Calculated properties

2H-MoS2 in P6_3/mmc, V_S-V_S; HSE06 hybrid DFT; complex binding energy (V_S^{0} + V_S^{0} -> (V_S–V_S)^{0}, energy cost of separating the pair): 0.01 eV; complex binding energy (V_S^{-1} + V_S^{0} -> (V_S–V_S)^{-1}, energy cost of separating the pair): 0.09 eV
monoclinic HfO2 in P21/c, S on O's site next to Si on Hf's site; PBE0 (remark: a level of S_O–Si_Hf may be missing); complex binding energy (S_O^{0} + Si_Hf^{0} -> (S_O–Si_Hf)^{0}, energy cost of separating the pair): 2.06 eV
low quartz (SiO2), N_O-Cu_i; r2SCAN meta-GGA (remark: the host may rearrange around N_O–Cu_i(-2); the host may rearrange around Cu_i(-1)); complex binding energy (N_O^{-1} + Cu_i^{-1} -> (N_O–Cu_i)^{-2}, energy cost of separating the pair): 0.45 eV
zinc-blende GaP in F-43m, Cd on Ga's site next to N on P's site; HSE06 hybrid DFT; complex binding energy (Cd_Ga^{-1} + N_P^{0} -> (Cd_Ga–N_P)^{-1}, energy cost of separating the pair): 0.45 eV
HfZrO4 in Pc, Ga on Hf's site next to Mg on Hf's site, an ordered alloy; PBE0 (remark: the host may rearrange around Ga_Hf–Mg_Hf(0); the host may rearrange around Mg_Hf(0)); complex binding energy (Ga_Hf^{0} + Mg_Hf^{0} -> (Ga_Hf–Mg_Hf)^{0}, energy cost of separating the pair): 1.08 eV
α-BeO, F_O-H_i; HSE06 hybrid DFT; complex binding energy (E_F at the VBM, energy cost of separating the pair): -0.71 eV; complex binding energy (E_F at midgap, energy cost of separating the pair): 0.17 eV; complex binding energy (neutral defects, energy cost of separating the pair): 5.06 eV
wurtzite AlN, Be_Al-V_Al; HSE06 hybrid DFT (remark: Be_Al–v_Al(+1) can rearrange into a lower defect; the host may rearrange around Be_Al–v_Al(+1); Be_Al–v_Al can rearrange into a lower defect; v_Al can rearrange into a lower defect); complex binding energy (Be_Al^{0} + V_Al^{+1} -> (Be_Al–V_Al)^{+1}, energy cost of separating the pair): 1.17 eV
diamond cubic Si in Fd-3m, Bi_Si-Cl_i; HSE06 hybrid DFT (remark: Bi_Si–Cl_i(+2) is lower with its parts further apart); complex binding energy (E_F at the VBM, energy cost of separating the pair): -0.46 eV; complex binding energy (E_F at midgap, energy cost of separating the pair): -0.46 eV
beta-Si3N4, P_Si-O_i; HSE06 hybrid DFT; complex binding energy (P_Si^{+1} + O_i^{0} -> (P_Si–O_i)^{+1}, energy cost of separating the pair): -0.05 eV; complex binding energy (P_Si^{+1} + O_i^{-1} -> (P_Si–O_i)^{0}, energy cost of separating the pair): 1.13 eV
CaF2 in Fm-3m, O on F's site next to interstitial F; HSE06 hybrid DFT; complex binding energy (E_F at midgap, energy cost of separating the pair): -0.34 eV; complex binding energy (neutral defects, energy cost of separating the pair): 2.10 eV
zinc-blende ZnS in F-43m, Ag_Zn-V_Zn; HSE06 hybrid DFT (remark: Ag_Zn–v_Zn(+1) can rearrange into a lower defect; the host may rearrange around Ag_Zn–v_Zn(+1); Ag_Zn–v_Zn can rearrange into a lower defect; the host may rearrange around v_Zn(+1)); complex binding energy (Ag_Zn^{0} + V_Zn^{+1} -> (Ag_Zn–V_Zn)^{+1}, energy cost of separating the pair): 0.53 eV
wurtzite ZnO in P63mc, Cl on O's site next to N on O's site; HSE06 hybrid DFT; complex binding energy (E_F at midgap, energy cost of separating the pair): 0.36 eV; complex binding energy (E_F at the CBM, energy cost of separating the pair): 0.49 eV; complex binding energy (neutral defects, energy cost of separating the pair): 1.63 eV
alpha-Al2O3 in R-3c, Ca on Al's site next to F on O's site; HSE06 hybrid DFT; complex binding energy (E_F at the VBM, energy cost of separating the pair): -0.01 eV; complex binding energy (E_F at midgap, energy cost of separating the pair): 0.90 eV; complex binding energy (E_F at the CBM, energy cost of separating the pair): 0.64 eV; complex binding energy (neutral defects, energy cost of separating the pair): 7.96 eV
periclase (MgO), F_O-H_i; PBE0; complex binding energy (F_O^{+1} + H_i^{+1} -> (F_O–H_i)^{+2}, energy cost of separating the pair): -0.38 eV; complex binding energy (F_O^{+1} + H_i^{-1} -> (F_O–H_i)^{0}, energy cost of separating the pair): 1.91 eV
2H-WSe2, Mo_W-V_Se; r2SCAN meta-GGA; complex binding energy (Mo_W^{0} + V_Se^{0} -> (Mo_W–V_Se)^{0}, energy cost of separating the pair): -0.03 eV; complex binding energy (Mo_W^{0} + V_Se^{-1} -> (Mo_W–V_Se)^{-1}, energy cost of separating the pair): 0.15 eV
4H-SiC in P63mc, Mg on Si's site next to a vacancy of C; r2SCAN meta-GGA; complex binding energy (Mg_Si^{-1} + V_C^{+2} -> (Mg_Si–V_C)^{+1}, energy cost of separating the pair): 2.48 eV; complex binding energy (Mg_Si^{-2} + V_C^{+2} -> (Mg_Si–V_C)^{0}, energy cost of separating the pair): 3.29 eV; complex binding energy (Mg_Si^{-2} + V_C^{+1} -> (Mg_Si–V_C)^{-1}, energy cost of separating the pair): 2.67 eV; complex binding energy (Mg_Si^{-2} + V_C^{0} -> (Mg_Si–V_C)^{-2}, energy cost of separating the pair): 1.61 eV